Task: estimate the r2SCAN meta-GGA result for the beryllium–vacancy complex (Be_In–v_In) in ZB indium monophosphide (remark: Be_In–v_In(0) can rearrange into a lower defect; the host may rearrange around Be_In–v_In(0); Be_In–v_In can rearrange into a lower defect).
Answer: transition level (0/3-) above Ev 0.92 eV

Task: estimate the r2SCAN meta-GGA result for the aluminum–vacancy complex (Al_La–v_La) in hexagonal lanthanum sesquioxide (P-3m1) (remark: the host may rearrange around Al_La–v_La(-1); Al_La–v_La can rearrange into a lower defect).
Answer: transition level (1-/3-) above Ev 0.75 eV

Task: estimate the r2SCAN with HSE06 band edges result for interstitial oxygen (O_i) in Zn4B6O13 (I-43m).
Answer: donor level (1+/0) above Ev 1.10 eV, donor level (1+/0) below Ec 4.38 eV, acceptor level (0/1-) above Ev 3.16 eV, acceptor level (0/1-) below Ec 2.32 eV, double acceptor level (1-/2-) above Ev 4.19 eV and double acceptor level (1-/2-) below Ec 1.29 eV

Task: estimate the r2SCAN with HSE06 band edges result for europium substituting for samarium (Eu_Sm) in ν-samarium orthoborate (Wyck. 2i, x/a = 0.44, y/b = 0.22, z/c = 0.81) (remark: 4f levels left out).
Answer: acceptor level (0/1-) above Ev 3.95 eV, acceptor level (0/1-) below Ec 3.02 eV, double acceptor level (1-/2-) above Ev 6.61 eV and double acceptor level (1-/2-) below Ec 0.36 eV

Q: What does DD-RSH-CAM give for Zr on Er's site in Er2MgSe4 (Fd-3m) (remark: further charges may be stable; 4f levels left out)?
A: The donor level (1+/0) above Ev is 2.17 eV and the donor level (1+/0) below Ec is 0.46 eV.

Q: What does r2SCAN meta-GGA give for holes trapped by the film itself in amorphous HfO2 (mean over sites) (remark: the same calculation in HSE06 failed its lab check; a learned potential made the glass)?
A: The double donor level (2+/1+) above Ev is 0.81 eV, the donor level (1+/0) above Ev is 0.35 eV and the transition level (2+/0) above Ev is 0.58 eV.

Task: estimate the HSE06 hybrid DFT result for manganese substituting for magnesium (Mn_Mg) in ordered Mg0.5Cd0.5O (R-3m).
Answer: double donor level (2+/1+) above Ev 1.51 eV, double donor level (2+/1+) below Ec 1.42 eV, donor level (1+/0) above Ev 2.12 eV and donor level (1+/0) below Ec 0.81 eV

Q: What does DD-RSH-CAM give for a missing oxygen atom (v_O) in yttrium orthoscandate (Pnma) (8d site (0.19, 0.57, 0.69)) (remark: further charges may be stable)?
A: The double acceptor level (1-/2-) above Ev is 6.78 eV and the double acceptor level (1-/2-) below Ec is 0.95 eV.

Task: estimate the r2SCAN with HSE06 band edges result for barium substituting for potassium (Ba_K) in potassium lithium yttrium fluoride (P21/c).
Answer: donor level (1+/0) above Ev 8.70 eV, donor level (1+/0) below Ec 0.86 eV, acceptor level (0/1-) above Ev 9.25 eV and acceptor level (0/1-) below Ec 0.31 eV

Q: What does r2SCAN with HSE06 band edges give for Cd vacancy in TlCd(NO2)3 (R3) (remark: further charges may be stable)?
A: The double acceptor level (1-/2-) above Ev is 2.02 eV and the double acceptor level (1-/2-) below Ec is 1.84 eV.

Q: What does HSE06 hybrid DFT give for the tantalum–vacancy complex (Ta_Zr–v_Zr) in monoclinic zirconium(IV) oxide (P21/c) (remark: the host may rearrange around Ta_Zr–v_Zr(0))?
A: The transition level (0/3-) above Ev is 1.83 eV and the transition level (0/3-) below Ec is 3.38 eV.

Task: estimate the HSE06 hybrid DFT result for a missing oxygen atom (v_O) in α-aluminum(III) oxide (remark: further charges may be stable).
Answer: double donor level (2+/1+) above Ev 3.47 eV, double donor level (2+/1+) below Ec 4.63 eV, donor level (1+/0) above Ev 4.06 eV, donor level (1+/0) below Ec 4.03 eV, transition level (0/2-) above Ev 7.91 eV and transition level (0/2-) below Ec 0.18 eV

Q: What does r2SCAN with HSE06 band edges give for interstitial scandium (Sc_i) in SrSc2S4 (Pnma) (remark: further charges may be stable)?
A: The triple donor level (3+/2+) above Ev is 1.45 eV, the triple donor level (3+/2+) below Ec is 0.88 eV, the double donor level (2+/1+) above Ev is 2.07 eV and the double donor level (2+/1+) below Ec is 0.26 eV.

Task: estimate the r2SCAN with HSE06 band edges result for molybdenum substituting for antimony (Mo_Sb) in Ba4Sb6O19 (I23).
Answer: donor level (1+/0) above Ev 1.65 eV and donor level (1+/0) below Ec 1.13 eV

Task: estimate the HSE06 hybrid DFT result for a missing aluminum atom (v_Al) in ordered Ga0.5Al0.5P (I-42d).
Answer: transition level (3+/1+) above Ev 0.68 eV, transition level (3+/1+) below Ec 1.61 eV, transition level (1+/2-) above Ev 1.24 eV, transition level (1+/2-) below Ec 1.04 eV, triple acceptor level (2-/3-) above Ev 1.60 eV and triple acceptor level (2-/3-) below Ec 0.68 eV

Task: estimate the r2SCAN with HSE06 band edges result for nitrogen substituting for oxygen (N_O) in Bi2Si2O7 (C2/m) (Wyckoff position 8j (0.25, 0.15, 0.25)) (remark: further charges may be stable).
Answer: acceptor level (0/1-) above Ev 0.99 eV and acceptor level (0/1-) below Ec 2.49 eV